First-principles data

Q: What does r2SCAN+rVV10 with dielectric-dependent hybrid r2SCAN band edges give for the CuAlTe2 (110) (I-42d)/GaSb (110) (F-43m) heterointerface (remark: this method missed its lab check)?
A: The conduction band offset (CuAlTe2 relative to GaSb) is 1.01 eV.

Q: What does r2SCAN + spin-orbit coupling give for hexagonal Y6MnSb2 (P-62m)?
A: The magnetic anisotropy energy density is -0.088 MJ/m³, the magnetocrystalline anisotropy (MCA) is -0.14 meV per magnetic atom and the magnetization due to electron spin is 0.06 T.

Task: estimate the r2SCAN+rVV10 and r2SCAN result for cubic Hg3Se2Cl2 (I213) (remark: signs depend on the cell's orientation).
Answer: piezoelectric charge coefficient d14 -20.6 pC/N

Q: What does r2SCAN+rVV10 give for the (100) surface of CsSbSe2 (P21/c) (ending in Sb over Se)?
A: The computed E_gap at the surface is 1.54 eV.

Q: What does r2SCAN+rVV10 give for triclinic C28H34N8O4Se2 (P-1)?
A: The m* of holes at 2° from the a-axis is 2.8 m_0 and the effective hole mass along a direction tilted 5° from the normal to the a–b plane is 23 m_0.

Task: estimate the r2SCAN+rVV10 with HSE06 band edges result for NiSi2 (111) (Fm-3m) on SiO2 (101) (I-42d) (remark: this method failed a lab check: a barrier's change between two metals on one substrate).
Answer: φBn 3.32 eV and φBp 4.50 eV

Q: What does r2SCAN give for hexagonal Ni6BAs2 (P-62m)?
A: The elastic modulus c11 is 329 GPa, the elastic modulus c12 is 151 GPa, the elastic modulus c13 is 167 GPa, the elastic modulus c33 is 217 GPa and the elastic modulus c44 is 88.1 GPa.

Task: estimate the r2SCAN result for the (21-30) surface of Ba3Ir (P63/mcm).
Answer: specific surface energy 0.24 J m⁻²

Q: What does r2SCAN+rVV10 with HSE06 band edges give for the point defect Ge_S in orthorhombic germanium monosulfide (Pnma) (at the defect's most favorable μ limit) (remark: further charges may be stable)?
A: The formation energy in the +2 charge state with the Fermi level at the valence band maximum is 1.40 eV, the formation energy in the +1 charge state with the Fermi level at the valence band maximum is 1.70 eV, the formation energy in the 0 charge state with the Fermi level at the valence band maximum is 1.95 eV, the formation energy in the -1 charge state with the Fermi level at the valence band maximum is 2.68 eV and the formation energy in the -2 charge state with the Fermi level at the valence band maximum is 3.36 eV.

Task: estimate the HSE06 + spin-orbit coupling result for negative charge carriers (e⁻) in monoclinic BiNb3O9 (P21/m).
Answer: maximum power factor per unit relaxation time (PF/τ) at 300 K 13 ×10¹⁰ W/(m K² s), maximum power factor per unit relaxation time (PF/τ) at 600 K 26 ×10¹⁰ W/(m K² s) and maximum power factor per unit relaxation time (PF/τ) at 900 K 32 ×10¹⁰ W/(m K² s)

Task: estimate the LDA result for Cr (Im-3m).
Answer: electronic DOS in a window of about ±0.2 eV centered on the Fermi energy 0.678 states/eV per atom and Fermi-surface average of vF 5.521 10⁵ m/s

Q: What does r2SCAN + spin-orbit coupling give for negative charge carriers (e⁻) in monoclinic CsNa2Be6(BO3)5 (C2)?
A: The thermopower at 900 K for a doping level of 1e+18 cm⁻³ is -563 μV K⁻¹, the thermopower at 900 K for a doping level of 1e+19 cm⁻³ is -366 μV K⁻¹ and the thermopower at 900 K for a doping level of 1e+20 cm⁻³ is -178 μV K⁻¹.

Q: What does r2SCAN give for CrAgAu6 (P4/mmm)?
A: The EFG tensor eigenvalue Vzz for Cr is -0.20 ×10²¹ V/m², the Cr-site field-gradient asymmetry parameter is 0.00, the Cr quadrupolar coupling magnitude is 0.725 MHz, the position of the highest-frequency peak in the chromium NQR spectrum is 0.362 MHz, the EFG tensor eigenvalue Vzz for Ag is 0.29 ×10²¹ V/m² and the Ag-site field-gradient asymmetry parameter is 0.00.

Task: estimate the r2SCAN result for monoclinic Li4PbSnO6 (C2).
Answer: electron effective mass along b 0.47 m_0, electron eff. mass (2° off the (100) normal) 0.48 m_0 and effective mass of electrons at an angle of 2° to the crystallographic c axis 0.57 m_0

Task: estimate the r2SCAN result for monoclinic NiAu2Sn4 (C2/m).
Answer: shear modulus μ 33.3 GPa, Young's modulus (Y) 88.2 GPa, Poisson's ratio (μ) 0.33, density ρ 10.1 g/cm3, bulk modulus 84.0 GPa and universal anisotropy factor AU 2.0

Q: What does r2SCAN give for rhombohedral SrB2S4 (R-3)?
A: The Fröhlich coupling constant α for electrons is 4.42, the electron polaron binding energy is 110 meV and the mean longitudinal optical phonon energy is 23 meV.

Task: estimate the r2SCAN+rVV10 result for Tm(OH)2Cl (Pnma) (at 300 K).
Answer: b-axis lattice thermal conductivity of a single 100 nm grain 6.8 W/m-K and lattice contribution to the thermal conductivity along c within one grain of size 100 nm 3.7 W/m-K

Q: What does r2SCAN give for tetragonal Cs2BaNp2O7 (I4/mmm)?
A: The ΔE_hull is 24 meV atom⁻¹, the cohesive energy is 5.65 eV per atom, the density ρ is 7.23 g/cm3 and the E_form (SOC) is -2.997 eV per atom.

Task: estimate the PBEsol result for monoclinic BaHfSiO5 (C2/c).
Answer: lowest Γ-point phonon frequency excluding acoustic modes (imaginary reported as negative) 27.86 cm^-1, average electronic part of the relative permittivity 3.741 and polarization-averaged long-wavelength refractive index 1.934

Q: What does PBEsol give for YB12 (Fm-3m)?
A: The formation enthalpy is -0.26 eV per atom.

Q: What does PBEsol+DMFT give for Sr2Ni3Sb4 (P-4m2)?
A: The max. long-lived d moment (PM state) is 0.077 μB, the largest instantaneous d-shell moment m_inst is 0.946 μB and the quasiparticle mass renormalization is 1.226.

Q: What does r2SCAN+rVV10 give for MoPt2S6 (C2/m) (remark: without LO-TO splitting)?
A: The maximum zone-center phonon frequency (no LO-TO splitting) is 351 cm^-1.

Task: estimate the PBEsol result for HfTi2N2 (Immm).
Answer: polycrystalline longitudinal sound velocity 6.963 km/s, polycrystalline transverse sound velocity 4.131 km/s and Debye characteristic temperature from elastic data 593.6 K

Task: estimate the r2SCAN result for La2Zn3 (Fdd2).
Answer: Fermi-level density of states 0.99 per eV per atom

Q: What does HSE06 + spin-orbit coupling give for orthorhombic Ag2S3 (Fdd2)?
A: The Seebeck coefficient at zero doping and 900 K with 1/τ(E) ∝ DOS(E) is 766 μV K⁻¹.

Task: estimate the r2SCAN result for Heusler Co2FeGe (Fm-3m).
Answer: λ_dip (reflectance) 450 nm and minimum reflectance of the dip 43 %

Task: estimate the r2SCAN+U result for the (101) orthorhombic vanadyl sulfate surface (outermost layer O, subsurface V, from the bulk band edges).
Answer: CBM depth below vacuum 5.94 eV

Q: What does HSE06 give for rhombohedral CsAlCl3 (R-3m)?
A: The computed min. direct gap is 5.10 eV.

Task: estimate the DD-RSH-CAM result for the point defect Ge_As in tetragonal magnesium germanium arsenide (I-42d).
Answer: full width at half maximum of the emission band at 300 K for electron capture at charge 0 0.27 eV

Task: estimate the r2SCAN result for triclinic KHg (P-1).
Answer: elastic modulus c45 0.2 GPa, elastic modulus c46 0.9 GPa and elastic modulus c56 -1.7 GPa

Task: estimate the AM05 result for tetragonal Ag5PO4Te (P4/nmm).
Answer: V/N 15.9 Å3/atom

Task: estimate the HSE06 + spin-orbit coupling result for free holes in monoclinic FeRuP4 (P2/m).
Answer: thermopower at 600 K for a doping level of 1e+18 cm⁻³ 609 μV K⁻¹, thermopower at 600 K for a doping level of 1e+19 cm⁻³ 412 μV K⁻¹, thermopower at 600 K for a doping level of 1e+20 cm⁻³ 230 μV K⁻¹ and thermopower at 600 K for a doping level of 1e+21 cm⁻³ 105 μV K⁻¹